At the PET-OMat, anharmonic (SCPH), on a structure that the potential relaxed and DFT didn't level, Heusler TbCu2In (temperature: 300) shows a lowest static phonon frequency in the supercell at 300 K (SCPH, machine-learned potential) of 36 cm-1, a static frequency of the softest cell-doubling mode at 300 K (SCPH, machine-learned potential) of 36 cm-1, a degree of anharmonicity at 300 K with zero-point vibrations included (SCPH, ML potential) of 0.27, a F_vib(300 K, SCPH, MLIP) of -54.6 meV atom⁻¹, a dynamical stabilization temperature (SCPH, machine-learned potential) of 0.0 K and a degree of anharmonicity σ at 300 K from SCPH with a machine-learning interatomic potential, neglecting zero-point vibrations of 0.26.